r2SCAN meta-GGA predicts that InNbO3 in R-3 has a number of 2p electrons per oxygen atom in filled states of 4.8 and an O 2p-band center vs. VBM (occupied states) of -4.96 eV. r2SCAN meta-GGA predicts that BaLaNi4Si2 in P-6m2 has an unscreened plasma frequency of 5.00 eV, a r.m.s. Fermi speed of 5.32 ×10⁵ m/s, an interconnect figure of merit ρλ of 11.3 ×10⁻¹⁶ Ω m², a lowest free-carrier plasma energy of 1.81 eV, a maximum Drude plasma frequency of 5.99 eV and a resistivity–mean free path product along the best axis of 7.95 ×10⁻¹⁶ Ω m². HSE06 hybrid DFT predicts that an interstitial C atom (C_i) in a-LaAlO3 (⟨…⟩ over sites) (remark: this method failed its lab check; a learned potential made the glass) has a trap level E_t − E_v (+1/−1) of 3.57 eV, a trap depth E_c − E_t (+1/−1) of 1.70 eV, a trap level E_t − E_v (−1/−3) of 4.02 eV, a trap depth E_c − E_t (−1/−3) of 1.25 eV, a trap level E_t − E_v (−2/−4) of 3.91 eV and a trap depth E_c − E_t (−2/−4) of 1.36 eV. r2SCAN meta-GGA predicts that Ca2Ni5C3 in P4/mbm has a number of 3d electrons per nickel atom in filled states of 8.8, a centre of gravity of the occupied Ni 3d states with respect to the Fermi energy of -1.91 eV, a number of 2p electrons per carbon atom in filled states of 3.5 and a centre of gravity of the occupied C 2p states with respect to the Fermi energy of -5.22 eV.